First-principles data

- TiNb15 [#221]: r²SCAN energy above the ground-state hull 9 meV per atom, cohesive energy (E_coh) 6.31 eV/atom, Fermi-level density of states 1.43 per eV per atom, γ_band 53.9 mJ/(mol K²), ρ_calc 8.32 g/cm3
- RhPt6Zn [#123]: r²SCAN energy above the ground-state hull 14 meV per atom, cohesive energy (E_coh) 5.32 eV/atom, Fermi-level density of states 0.99 per eV per atom, γ_band 18.64 mJ/(mol K²), ρ_calc 18.64 g/cm3, DFT+SOC formation energy -0.181 eV/atom